First-principles data

According to PBEsol, Al₃ScN₄ (Cm) has a unit-cell volume of 362.1 Å³, a number of formula units Z of 4 and a volume per atom of 11.32 Å³.

At the r2SCAN level, Y₄N₂O₃ (C2/m) shows a conventional cell volume (18 atoms) of 282.7 Å³.

According to r2SCAN+D3(BJ), In₂TeP (Imma) has a conventional cell volume of 429.2 Å³ and a number of formula units Z of 4.

According to PBEsol, GeTe (P4/m) has a cell volume V of 489.1 Å³ and a number of formula units Z of 8.